{"compound": "Y2HfFe9", "space_group": "R-3m", "method": "r2SCAN", "conventional cell volume (hexagonal axes) [Å³]": 544.7, "number of atoms in the cell": 36}
{"compound": "TaNiGa2", "space_group": "I4/mmm", "method": "SCAN", "conventional cell volume [Å³]": 114.5, "number of formula units Z": 2}
{"compound": "InGaAlBSb4", "space_group": "P222", "method": "r2SCAN", "conventional cell volume (8 atoms) [Å³]": 220.0, "volume per atom [Å³]": 27.50}
{"compound": "BaPbTi2O6", "space_group": "Cm", "method": "SevenNet-l3i5 (machine-learned potential)", "conventional cell volume (20 atoms) [Å³]": 266.2, "volume per atom [Å³]": 13.31}
{"compound": "TaMo5", "space_group": "P-1", "method": "r2SCAN+SOC", "conventional cell volume (Z = 1) [Å³]": 95.86, "volume per atom [Å³]": 15.98}
{"compound": "CsTlTcFCl5", "space_group": "Imm2", "method": "PBEsol", "conventional cell volume (18 atoms) [Å³]": 465.9}
{"compound": "Sr3WO6", "space_group": "Fm-3m", "method": "r2SCAN", "conventional cell volume (Z = 4) [Å³]": 613.6}
{"compound": "InSiPS2", "space_group": "C2221", "method": "r2SCAN+rVV10", "conventional cell volume (20 atoms) [Å³]": 454.8}